Computed values

BeSe (space group P42/mnm) / r2SCAN (remark: doubtful: two programs disagree under PBEsol) / mean linear thermal expansion coefficient at 300 K: 6.476 10⁻⁶/K / mean Grüneisen parameter at 300 K: 0.772